Calculated properties

We ran r2SCAN+U on Al$_{3}$CrO$_{6}$ in P$\bar{3}$1c and found that its volume of the unit cell is 353.2 Å³ and its number of atoms in the cell is 40.